Computed values

BiSeCl (space group Pnma, no. 62) by PBE+D3(BJ) → conventional cell volume 329.6 Å³, number of atoms in the cell 12
SrCu2O2 (space group I41/amd) by CHGNet 0.3.0 (machine-learned potential) → unit cell volume 299.0 Å³, number of formula units Z 4
1T-TaSe$_2$ by BEEF-vdW → unit-cell volume (Z = 1) 71.84 Å³
alpha-quartz GeO$_2$ (space group P3$_1$21, no. 152) by DFT (r2SCAN) → unit-cell volume (9 atoms) 122.3 Å³
PdPO$_4$·H$_2$O (space group C2/c, no. 15) by DFT (r2SCAN) → volume of the conventional unit cell (Z = 4) 361.8 Å³
Sn3AsTe2 (space group C2/m) by PET-OMat-S (machine-learned potential) → cell volume (12 atoms) 356.1 Å³
BeAg2PbSe4 (space group I-4) by AM05 → volume of the conventional unit cell (Z = 2) 396.7 Å³, volume per atom 24.79 Å³
L12 LaPb$_3$ by PBE+D3(BJ) → unit cell volume (Z = 1) 117.1 Å³
1T-SnSe$_2$ by r²SCAN+D3(BJ) → conventional cell volume 78.82 Å³, number of atoms in the cell 3, volume per atom 26.27 Å³
SrPd$_4$Si (space group P6/mmm, no. 191) by DFT (r2SCAN) → unit-cell volume (Z = 2) 219.4 Å³
PdTe$_7$Se$_{32}$ (space group P1, no. 1) by r²SCAN+rVV10 → unit-cell volume 1251 Å³, number of formula units Z 1
wurtzite InSb by DFT (r2SCAN) → unit-cell volume 140.9 Å³, number of atoms in the cell 4